| Compound | Space group | Functional | Result |
|---|---|---|---|
| SnGeSeTe | R3m | PBEsol | unit cell volume (hexagonal axes) 314.6 Å³; number of formula units Z 3; volume per atom 26.22 Å³ |
| cubic Na$_3$Bi | - | PBEsol | unit cell volume 437.9 Å³; number of formula units Z 4; volume per atom 27.37 Å³ |